With r2SCAN shifted to the HSE06 gap, we obtain for LaMoN₃ [No. 15] a photon energy at which the direct absorption coefficient reaches 1 μm⁻¹ of 3.12 eV, a theoretical onset energy in excess of the band gap Eg of 0.02 eV, a photon energy at which the direct absorption coefficient reaches 10 μm⁻¹ of 3.25 eV, an α_dir(589 nm) of 0.00 per μm and an ideal solar cell efficiency for a 0.5 μm thick absorber with direct absorption only of 3.3 %.
With r2SCAN+rVV10 shifted to the HSE06 gap, we obtain for Cs₂Rb₃InBr₆ [No. 12] a photon energy at which the direct absorption coefficient reaches 1 μm⁻¹ of 4.17 eV, a theoretical onset energy in excess of the band gap Eg of 0.09 eV, a photon energy at which the direct absorption coefficient reaches 10 μm⁻¹ of 4.63 eV, an α_dir(589 nm) of 0.00 per μm and an ideal solar cell efficiency for a 0.5 μm thick absorber with direct absorption only of 0.0 %.
With r2SCAN+rVV10 shifted to the HSE06 gap, we obtain for LiICl₄ [No. 14] a photon energy at which the direct absorption coefficient reaches 1 μm⁻¹ of 3.43 eV, a theoretical onset energy in excess of the band gap Eg of 0.27 eV, a photon energy at which the direct absorption coefficient reaches 10 μm⁻¹ of 3.88 eV, an α_dir(589 nm) of 0.00 per μm and an ideal solar cell efficiency for a 0.5 μm thick absorber with direct absorption only of 1.5 %.
Calculations on Sr₃MgSi₂O₈ [No. 164] with r2SCAN shifted to the HSE06 gap yield a photon energy at which the direct absorption coefficient reaches 1 μm⁻¹ of 6.83 eV, a theoretical onset energy in excess of the band gap Eg of 0.25 eV, a photon energy at which the direct absorption coefficient reaches 10 μm⁻¹ of 7.65 eV, an α_dir(589 nm) of 0.00 per μm and an ideal solar cell efficiency for a 0.5 μm thick absorber with direct absorption only of 0.0 %.
With r2SCAN+rVV10 shifted to the HSE06 gap, we obtain for Cs₂RbKBr₄ [No. 10] a photon energy at which the direct absorption coefficient reaches 1 μm⁻¹ of 5.55 eV, a theoretical onset energy in excess of the band gap Eg of 0.02 eV, a photon energy at which the direct absorption coefficient reaches 10 μm⁻¹ of 6.29 eV, an α_dir(589 nm) of 0.00 per μm and an ideal solar cell efficiency for a 0.5 μm thick absorber with direct absorption only of 0.0 %.
Calculations on K2Ba(NO2)4 [C2/m] with r2SCAN shifted to the HSE06 gap yield a photon energy at which the direct absorption coefficient reaches 1 μm⁻¹ of 4.25 eV, a theoretical onset energy in excess of the band gap Eg of 0.10 eV, a photon energy at which the direct absorption coefficient reaches 10 μm⁻¹ of 4.57 eV, an α_dir(589 nm) of 0.00 per μm and an ideal solar cell efficiency for a 0.5 μm thick absorber with direct absorption only of 0.0 %.
Calculations on MgNiCm₂O₆ [No. 148] with r2SCAN+U shifted to the HSE06 gap yield a photon energy at which the direct absorption coefficient reaches 1 μm⁻¹ of 2.98 eV, a theoretical onset energy in excess of the band gap Eg of 0.23 eV, a photon energy at which the direct absorption coefficient reaches 10 μm⁻¹ of 3.09 eV, an α_dir(589 nm) of 0.00 per μm and an ideal solar cell efficiency for a 0.5 μm thick absorber with direct absorption only of 4.4 %.
Calculations on C₁₀H₁₇O₂PS [No. 5] with r2SCAN+rVV10 shifted to the HSE06 gap yield a photon energy at which the direct absorption coefficient reaches 1 μm⁻¹ of 6.16 eV, a theoretical onset energy in excess of the band gap Eg of 0.12 eV, a photon energy at which the direct absorption coefficient reaches 10 μm⁻¹ of 6.39 eV, an α_dir(589 nm) of 0.00 per μm and an ideal solar cell efficiency for a 0.5 μm thick absorber with direct absorption only of 0.0 %.
Calculations on RbNaGa2H8 [R-3] with r2SCAN shifted to the HSE06 gap yield a photon energy at which the direct absorption coefficient reaches 1 μm⁻¹ of 6.57 eV, a theoretical onset energy in excess of the band gap Eg of 0.27 eV, a photon energy at which the direct absorption coefficient reaches 10 μm⁻¹ of 6.67 eV, an α_dir(589 nm) of 0.00 per μm and an ideal solar cell efficiency for a 0.5 μm thick absorber with direct absorption only of 0.0 %.
With r2SCAN shifted to the HSE06 gap with spin–orbit coupling, we obtain for RbPoO₂(OH) [No. 2] a photon energy at which the direct absorption coefficient reaches 1 μm⁻¹ of 4.43 eV, a theoretical onset energy in excess of the band gap Eg of 0.39 eV, a photon energy at which the direct absorption coefficient reaches 10 μm⁻¹ of 4.70 eV, an α_dir(589 nm) of 0.00 per μm and an ideal solar cell efficiency for a 0.5 μm thick absorber with direct absorption only of 0.0 %.
With r2SCAN shifted to the HSE06 gap with spin–orbit coupling, we obtain for BiTiNbO₆ [No. 1] a photon energy at which the direct absorption coefficient reaches 1 μm⁻¹ of 3.77 eV, a theoretical onset energy in excess of the band gap Eg of 0.28 eV, a photon energy at which the direct absorption coefficient reaches 10 μm⁻¹ of 4.00 eV, an α_dir(589 nm) of 0.00 per μm and an ideal solar cell efficiency for a 0.5 μm thick absorber with direct absorption only of 0.4 %.
With r2SCAN shifted to the HSE06 gap, we obtain for Ba3AgBiO6 [R-3c] a photon energy at which the direct absorption coefficient reaches 1 μm⁻¹ of 3.28 eV, a theoretical onset energy in excess of the band gap Eg of 0.56 eV, a photon energy at which the direct absorption coefficient reaches 10 μm⁻¹ of 4.22 eV, an α_dir(589 nm) of 0.00 per μm and an ideal solar cell efficiency for a 0.5 μm thick absorber with direct absorption only of 2.3 %.
Calculations on KTlZrF₆ [No. 163] with r2SCAN shifted to the HSE06 gap yield a photon energy at which the direct absorption coefficient reaches 1 μm⁻¹ of 6.07 eV, a theoretical onset energy in excess of the band gap Eg of 0.02 eV, a photon energy at which the direct absorption coefficient reaches 10 μm⁻¹ of 6.55 eV, an α_dir(589 nm) of 0.00 per μm and an ideal solar cell efficiency for a 0.5 μm thick absorber with direct absorption only of 0.0 %.
With r2SCAN+U shifted to the HSE06 gap, we obtain for Li2NiCo(PO4)2 [P21/m] a photon energy at which the direct absorption coefficient reaches 1 μm⁻¹ of 5.17 eV, a theoretical onset energy in excess of the band gap Eg of 0.56 eV, a photon energy at which the direct absorption coefficient reaches 10 μm⁻¹ of 5.52 eV, an α_dir(589 nm) of 0.00 per μm and an ideal solar cell efficiency for a 0.5 μm thick absorber with direct absorption only of 0.0 %.
Calculations on C₇H₄N₄O₃Zn [No. 14] with r2SCAN+rVV10 shifted to the HSE06 gap yield a photon energy at which the direct absorption coefficient reaches 1 μm⁻¹ of 4.64 eV, a theoretical onset energy in excess of the band gap Eg of 0.07 eV, a photon energy at which the direct absorption coefficient reaches 10 μm⁻¹ of 4.76 eV, an α_dir(589 nm) of 0.00 per μm and an ideal solar cell efficiency for a 0.5 μm thick absorber with direct absorption only of 0.0 %.
Calculations on SrCrO(AsO4) [C2/c] with r2SCAN+U shifted to the HSE06 gap yield a photon energy at which the direct absorption coefficient reaches 1 μm⁻¹ of 3.43 eV, a theoretical onset energy in excess of the band gap Eg of 0.18 eV, a photon energy at which the direct absorption coefficient reaches 10 μm⁻¹ of 4.97 eV, an α_dir(589 nm) of 0.00 per μm and an ideal solar cell efficiency for a 0.5 μm thick absorber with direct absorption only of 1.4 %.
Calculations on RbBF₄ [No. 62] with r2SCAN shifted to the HSE06 gap yield a photon energy at which the direct absorption coefficient reaches 1 μm⁻¹ of 11.00 eV, a theoretical onset energy in excess of the band gap Eg of 0.67 eV, a photon energy at which the direct absorption coefficient reaches 10 μm⁻¹ of 11.51 eV, an α_dir(589 nm) of 0.00 per μm and an ideal solar cell efficiency for a 0.5 μm thick absorber with direct absorption only of 0.0 %.
Calculations on Li₃CmS₃ [No. 148] with r2SCAN shifted to the HSE06 gap yield a photon energy at which the direct absorption coefficient reaches 1 μm⁻¹ of 4.23 eV, a theoretical onset energy in excess of the band gap Eg of 0.29 eV, a photon energy at which the direct absorption coefficient reaches 10 μm⁻¹ of 4.32 eV, an α_dir(589 nm) of 0.00 per μm and an ideal solar cell efficiency for a 0.5 μm thick absorber with direct absorption only of 0.0 %.
Calculations on LaCmZr₂O₇ [No. 74] with r2SCAN shifted to the HSE06 gap yield a photon energy at which the direct absorption coefficient reaches 1 μm⁻¹ of 5.10 eV, a theoretical onset energy in excess of the band gap Eg of 0.44 eV, a photon energy at which the direct absorption coefficient reaches 10 μm⁻¹ of 6.03 eV, an α_dir(589 nm) of 0.00 per μm and an ideal solar cell efficiency for a 0.5 μm thick absorber with direct absorption only of 0.0 %.
Calculations on Na₂CuV₂O₄F₆·2H₂O [No. 14] with r2SCAN shifted to the HSE06 gap yield a photon energy at which the direct absorption coefficient reaches 1 μm⁻¹ of 4.09 eV, a theoretical onset energy in excess of the band gap Eg of 0.09 eV, a photon energy at which the direct absorption coefficient reaches 10 μm⁻¹ of 5.49 eV, an α_dir(589 nm) of 0.00 per μm and an ideal solar cell efficiency for a 0.5 μm thick absorber with direct absorption only of 0.0 %.
With r2SCAN shifted to the HSE06 gap, we obtain for LiSr₂TaN₃F [No. 61] a photon energy at which the direct absorption coefficient reaches 1 μm⁻¹ of 4.14 eV, a theoretical onset energy in excess of the band gap Eg of 0.04 eV, a photon energy at which the direct absorption coefficient reaches 10 μm⁻¹ of 4.35 eV, an α_dir(589 nm) of 0.00 per μm and an ideal solar cell efficiency for a 0.5 μm thick absorber with direct absorption only of 0.0 %.
With r2SCAN+rVV10 shifted to the HSE06 gap, we obtain for CaPb3Br8 [R-3m] a photon energy at which the direct absorption coefficient reaches 1 μm⁻¹ of 3.79 eV, a theoretical onset energy in excess of the band gap Eg of 0.36 eV, a photon energy at which the direct absorption coefficient reaches 10 μm⁻¹ of 4.48 eV, an α_dir(589 nm) of 0.00 per μm and an ideal solar cell efficiency for a 0.5 μm thick absorber with direct absorption only of 0.7 %.
With r2SCAN shifted to the HSE06 gap, we obtain for Ca₃MgO₄ [No. 47] a photon energy at which the direct absorption coefficient reaches 1 μm⁻¹ of 6.00 eV, a theoretical onset energy in excess of the band gap Eg of 0.38 eV, a photon energy at which the direct absorption coefficient reaches 10 μm⁻¹ of 6.30 eV, an α_dir(589 nm) of 0.00 per μm and an ideal solar cell efficiency for a 0.5 μm thick absorber with direct absorption only of 0.0 %.
With r2SCAN+U shifted to the HSE06 gap, we obtain for calcium-ferrite-type CaCr₂O₄ a photon energy at which the direct absorption coefficient reaches 1 μm⁻¹ of 4.69 eV, a theoretical onset energy in excess of the band gap Eg of 0.02 eV, a photon energy at which the direct absorption coefficient reaches 10 μm⁻¹ of 5.03 eV, an α_dir(589 nm) of 0.00 per μm and an ideal solar cell efficiency for a 0.5 μm thick absorber with direct absorption only of 0.0 %.